Computed values

Y-Ni-Ga compound Y2Ni2Ga [Immm] by r2SCAN meta-GGA -> rms displacement at 298 K (Y, a) 0.093 Å, rms displacement at 298 K (Y, b) 0.088 Å, rms displacement at 298 K (Y, c) 0.094 Å, rms displacement at 298 K (Ni, a) 0.088 Å, rms displacement at 298 K (Ni, b) 0.104 Å, rms displacement at 298 K (Ni, c) 0.098 Å
GaTeCl [Pnnm], Te_i by r2SCAN+rVV10 with HSE06 band edges (remark: further charges may be stable) -> transition level above valence band (+1/0) 0.81 eV, transition level below conduction band (+1/0) 2.22 eV, transition level above valence band (0/-2) 2.38 eV, transition level below conduction band (0/-2) 0.65 eV